| Compound | Symmetry | Functional | Remark | Result |
|---|---|---|---|---|
| Cs3NbF6 | P-1 | r²SCAN | - | unit cell volume 224.1 Å³; number of atoms in the cell 10 |
| Li3Be2Si2 | R-3m | r²SCAN | - | unit cell volume (hexagonal axes) 282.0 Å³; number of formula units Z 3; volume per atom 13.43 Å³ |
| CaLaAuGa | F-43m, cubic | MS-PBEl | - | unit cell volume (16 atoms) 409.4 Å³ |
| Fe5Li | P4/mmm, tetragonal | GGA-PBEsol | doubtful | unit cell volume (6 atoms) 66.90 Å³ |
| Fe2P-type Ni2P | - | r²SCAN | - | unit cell volume (Z = 3) 98.01 Å³; volume per atom 10.89 Å³ |
| HfTiCu | P4/nmm | GGA-PBEsol | - | unit cell volume 98.36 Å³; number of formula units Z 2 |
| TaVO5 | I4mm, tetragonal | GGA-PBEsol | - | unit cell volume (Z = 2) 237.7 Å³ |
| Fe5Pt4Ni | P4/mmm, tetragonal | HSEsol | - | unit cell volume (10 atoms) 133.6 Å³; volume per atom 13.36 Å³ |
| C7H17NO7S | P-1 | r2SCAN+rVV10 | - | unit cell volume (66 atoms) 514.1 Å³ |
| UPd2Ge2 | I4/mmm, tetragonal | r²SCAN | - | unit cell volume 185.1 Å³; number of atoms in the cell 10 |
| Pb4Sb3 | R-3m, rhombohedral | r2SCAN+rVV10 | - | unit cell volume (hexagonal axes) 678.3 Å³; number of atoms in the cell 21 |
| NaSi | C2/c, monoclinic | r2SCAN+rVV10 | - | unit cell volume (Z = 16) 743.7 Å³; volume per atom 23.24 Å³ |
| LaTe3 | Cmcm, orthorhombic | optB86b-vdW | - | unit cell volume 512.5 Å³; number of atoms in the cell 16 |
| Ni2MnGa | Fm-3m, cubic | GGA-PBEsol | - | unit cell volume (Z = 4) 186.5 Å³ |
| Nb2WCrC2 | P4mm, tetragonal | PET-OMat-S (machine-learned potential) | - | unit cell volume (6 atoms) 74.95 Å³ |
| YCoB2O6 | P-1 | r2SCAN+U | - | unit cell volume (Z = 2) 188.0 Å³ |